Cs2F6HgRb (space group Fm-3m) by DFT-r2SCAN → nearest-neighbour Hg–F distance 2.17 Å, nearest-neighbour Rb–F distance 2.61 Å, nearest-neighbour Cs–F distance 3.39 Å
Li4TbDy3Te8 (space group R-3m) by r2SCAN+rVV10 shifted to the HSE06 gap → n_o(589 nm) 3.27, real part of the refractive index for E ∥ c at 589 nm 3.00
calcium carbonate (0001) [R-3c] grown on dicalcium silicide (100) [Pnma] by r2SCAN+rVV10 → interface separation energy 1.38 J m-2, smallest cross-interface atomic separation 2.37 Å, interfacial dipole energy -1.23 eV
ClTeY (space group Pnma) by r2SCAN+rVV10 → E_f -2.02 eV/atom